Calculated properties

Q: What does hybrid DFT (HSE06) give for GeH2Si4 [P-3m1, no. 164]?
A: The computed band gap is 1.25 eV.

Task: estimate the hybrid DFT (HSE06) result for AgLa3S7Si [P6_3, no. 173].
Answer: computed band gap 2.79 eV

Task: estimate the hybrid DFT (HSE06) result for Cl9LiRb3V2 [C2/m, no. 12].
Answer: computed band gap 0.51 eV

Q: What does DFT (r2SCAN) give for NiBe8Ge3Si4P16 [I-4]?
A: The computed band gap is 0.00 eV.

Task: estimate the HSE12 result for As2C2Ti3V [P3m1, no. 156].
Answer: computed band gap 0.00 eV

Task: estimate the DFT (r2SCAN) result for GaSnZn [F-43m, no. 216].
Answer: computed band gap 0.00 eV

Q: What does evGW0@r2SCAN give for sulfur(IV) oxide (SO2) [Aea2, no. 41] (uniaxial strain ε = +2% along [010])?
A: The computed band gap is 7.58 eV.

Task: estimate the hybrid DFT (HSE06) result for BaF5Tl [Pbcm, no. 57].
Answer: computed band gap 4.89 eV

Q: What does hybrid DFT (HSE06) give for In4SeS [Amm2]?
A: The computed band gap is 0.00 eV.

Q: What does hybrid DFT (HSE06) give for Br6CaLiU [P-31c, no. 163]?
A: The computed band gap is 3.17 eV.

Q: What does rev-vdW-DF2 give for 1T-Sc2CCl2 [P-3m1]?
A: The computed band gap is 0.79 eV.

Task: estimate the hybrid DFT (HSE06) result for Cs2U2W2O13 [P-1].
Answer: computed band gap 3.94 eV

Task: estimate the hybrid DFT (HSE06) result for BaF8Mo2 [Immm, no. 71].
Answer: computed band gap 4.23 eV

Task: estimate the hybrid DFT (HSE06) result for Cr2GeK2Se6 [C2/m, no. 12].
Answer: computed band gap 1.32 eV

Task: estimate the DFT (r2SCAN) result for Co3Ga4Mn [P4/mmm, no. 123] (uniaxial strain ε = +1% along [001]).
Answer: computed band gap 0.00 eV

Task: estimate the DFT (r2SCAN) result for magnesium indium selenide (MgIn2Se4) [I-42m, no. 121] (-0.8% (110) biaxial strain).
Answer: computed band gap 1.52 eV